Computed values

formula & symmetry & system & method & remark & result \\
\hline
Si(111) covered by Mo$_{5}$Si$_{3}$, with interfacial Ge & - & - & r²SCAN & - & specific interface energy γ$_{i}$ 1.36 J/m2 \\
Cs$_{2}$Rb$_{3}$AgO$_{2}$Te & Pmm2 & - & AM05 & - & theoretical energy gap 1.30 eV \\
double perovskite Sr$_{2}$InTaO$_{6}$ & - & - & r²SCAN & - & hull distance 0.0 meV per atom; cohesive energy 6.08 eV atom⁻¹; D$_{calc}$ 7.01 g cm⁻³; E$_{form}$ (SOC) -2.975 eV atom⁻¹ \\
Ba$_{2}$Zn$_{5}$Mn$_{2}$As$_{2}$Te$_{4}$Se$_{2}$ & P$\bar{4}$m2 & - & r²SCAN+rVV10 & - & site magnetic moment (max.) 3.94 μ_B; magnetization 0.00 T; E(lowest non-FM order) − E(FM) -449 meV per magnetic atom \\
CrOF & P2$_{1}$/c & - & r²SCAN+U & - & average spin moment per Cr atom including induced moments 3 μ_B \\
PtNiCu$_{2}$Al$_{6}$ & P3m1 & - & GAM & - & near-Fermi-level density of states (DOS, window half-width ≈ 0.2 eV) 0.219 states/eV per atom \\
Y on amorphous Al2O3 & - & - & r²SCAN & a learned potential made the glass & work function Φ of the detached electrode 3.011 eV \\
NaMn(SeO4)2 & C2/m & - & r²SCAN & - & absolute value of eQV_zz/h at the manganese nucleus 47.4 MHz; highest ν$_{NQR}$(Mn) 14.2 MHz; selenium electric field gradient (V$_{zz}$) -6.39 ×10²¹ V/m²; asymmetry parameter of the electric field gradient at Se 0.98 \\
Sn2Ge2Te5Se3 & P1 & - & HSE & - & theoretical energy gap 0.32 eV \\
Ag$_{2}$CdGeTe$_{3}$S & Cm & - & r²SCAN & - & r2SCAN electron-phonon coupling constant λ at a doping of 0.05 holes per atom 0.221; logarithmic average frequency of the Eliashberg function α²F(ω) from r2SCAN with 0.05 doped holes per atom 6.3 meV; r2SCAN superconducting transition temperature from anisotropic theory with 0.05 holes per atom 0.0 K; r2SCAN T$_{c}$ for p-type doping of 0.05 holes per atom 0.0 K \\
yttrium borate & Pnma & - & DD-r²SCANH with spin-orbit coupling & - & excess of the smallest direct bandgap over the fundamental bandgap at the DD-r2SCANH level 0.02 eV \\
Sc3CSe2 & C2/m & - & r²SCAN & - & single-crystal elastic constant C44 73.8 GPa; single-crystal elastic constant C55 76.2 GPa; single-crystal elastic constant C66 78.9 GPa; single-crystal elastic constant C15 -12.2 GPa; single-crystal elastic constant C25 13.8 GPa; single-crystal elastic constant C35 0.8 GPa \\
Sr$_{2}$AgO$_{2}$F & R$\bar{3}$m & - & r²SCAN & - & effective mass of electrons 0.80 m₀ \\
LaPdPtAl$_{2}$ & P4/nmm & - & r²SCAN & - & theoretical E$_{gap}$ with SO coupling 0.00 eV \\
CuSc$_{0.633}$Al$_{0.367}$O$_{2}$ & R$\bar{3}$m & random substitutional alloy & HSE & - & band gap from the valence band maximum to the conduction band edge near k = (0.46, 0, 1.02) 3.59 eV; gap from the valence-band maximum to the Γ-point conduction-band edge 3.74 eV \\
ScHfWO$_{6}$ & P4$_{2}$nm & - & r²SCAN+U & - & hull distance 33 meV per atom; D$_{calc}$ 7.75 g cm⁻³ \\
glassy 45.7La$_{2}$O$_{3}$-45HfO$_{2}$-9.3Al$_{2}$O$_{3}$ (mol%) & - & - & r²SCAN+rVV10 & a learned potential made the glass & harmonic heat capacity at 500 K 0.369 J/g·K; harmonic heat capacity at 600 K 0.379 J/g·K \\
La$_{2}$NiSnO$_{6}$ & R$\bar{3}$ & - & r²SCAN+U & - & theoretical energy gap 3.66 eV \\
Ca$_{2}$Pd$_{2}$Bi$_{3}$ & C2/m & - & r²SCAN+rVV10 & - & volume 25.4 Å³/atom \\
strontium zinc oxide & P3$_{1}$21 & - & MACE-MPA-0+D3(BJ) (machine-learned potential) & - & softest optical mode frequency at q = 0 (negative if unstable) 39.81 cm⁻¹ \\
C13H15NO5 & P-1 & - & r²SCAN+rVV10 & - & enthalpy of formation -0.34 eV atom⁻¹ \\
Ag5Sn & C2 & -2% biaxial strain in the (100) plane & PET-MAD-S 1.6 (machine-learned potential) & - & softest optical mode frequency at q = 0 (negative if unstable) 63.42 cm⁻¹ \\
Cs$_{2}$CdSn$_{3}$Se$_{8}$ & P2$_{1}$2$_{1}$2$_{1}$ & cesium-on-cadmium antisite (CsCd), in the growth that favours it most & r²SCAN+rVV10 with HSE06 band edges & - & defect formation energy of the +3 charge state for E$_{F}$ at the valence band edge 1.04 eV; defect formation energy of the +1 charge state for E$_{F}$ at the valence band edge 1.41 eV; defect formation energy of the 0 charge state for E$_{F}$ at the valence band edge 2.25 eV; defect formation energy of the -1 charge state for E$_{F}$ at the valence band edge 3.28 eV \\
Pb2ZrTiO6 & Cm & - & r²SCAN & - & m$_{e}$* along c 1.2 m₀; electron effective mass m$_{e}$* along the b direction 2.1 m₀; effective electron mass in the a direction 2.4 m₀ \\